Simulation summary

Q: What does DFT (r2SCAN) give for Pt2Si2U (space group P4/nmm)?
A: The single-crystal elastic constant C11 is 257 GPa, the single-crystal elastic constant C12 is 104 GPa, the single-crystal elastic constant C13 is 132 GPa, the single-crystal elastic constant C33 is 267 GPa, the single-crystal elastic constant C44 is 67.1 GPa and the single-crystal elastic constant C66 is 30.6 GPa.

Task: estimate the DFT (r2SCAN) result for Ba2Cu3Ge4Pd (space group P-4m2).
Answer: single-crystal elastic constant C11 121 GPa, single-crystal elastic constant C12 33.1 GPa, single-crystal elastic constant C13 46.3 GPa, single-crystal elastic constant C33 74.9 GPa and single-crystal elastic constant C66 25.0 GPa

Task: estimate the DFT (r2SCAN) result for Ge3Ir4La2Nb (space group P-4m2).
Answer: single-crystal elastic constant C11 214 GPa, single-crystal elastic constant C12 141 GPa, single-crystal elastic constant C13 134 GPa, single-crystal elastic constant C33 224 GPa, single-crystal elastic constant C44 59.0 GPa and single-crystal elastic constant C66 68.6 GPa

Task: estimate the DFT (r2SCAN) result for Mg2Pd2Sc3 (space group C2/m).
Answer: single-crystal elastic constant C46 -3.3 GPa

Task: estimate the DFT (r2SCAN) result for ordered Ge0.3125Si0.6875 (space group P1).
Answer: single-crystal elastic constant C45 11.5 GPa, single-crystal elastic constant C46 -5.0 GPa and single-crystal elastic constant C56 -1.9 GPa

Q: What does r2SCAN+U give for Ba3Sn2VO9 (space group C2/m)?
A: The single-crystal elastic constant C44 is 99.1 GPa, the single-crystal elastic constant C55 is 102 GPa, the single-crystal elastic constant C66 is 103 GPa, the single-crystal elastic constant C15 is -0.1 GPa, the single-crystal elastic constant C25 is 9.6 GPa and the single-crystal elastic constant C35 is 3.7 GPa.

Q: What does r2SCAN+rVV10 give for C6H18N2O6S2Zn (space group C2/c)?
A: The single-crystal elastic constant C44 is 11.4 GPa, the single-crystal elastic constant C55 is 8.6 GPa, the single-crystal elastic constant C66 is 4.9 GPa, the single-crystal elastic constant C15 is -0.1 GPa, the single-crystal elastic constant C25 is 1.7 GPa and the single-crystal elastic constant C35 is 9.3 GPa.

Q: What does DFT (r2SCAN) give for Cu8GeZn2 (space group C2/m)?
A: The single-crystal elastic constant C44 is 80.7 GPa, the single-crystal elastic constant C55 is 24.2 GPa, the single-crystal elastic constant C66 is 80.3 GPa, the single-crystal elastic constant C15 is -21.6 GPa, the single-crystal elastic constant C25 is 1.4 GPa and the single-crystal elastic constant C35 is 20.8 GPa.